| Crystal | Symmetry | Functional | Atomisation energy per atom [eV atom⁻¹] | Fermi-level density of states [per eV per atom] | Unrenormalised electronic heat capacity coefficient [mJ/(mol K²)] | Density [g/cc] | Spin-orbit-corrected formation energy per atom [eV atom⁻¹] |
|---|---|---|---|---|---|---|---|
| Pd4AgSn | C2/m | r2SCAN | 4.07 | 0.38 | 5.34 | 11.26 | -0.306 |
| In7Te | Fm-3m | r2SCAN | 2.40 | 0.38 | 7.12 | 6.91 | -0.019 |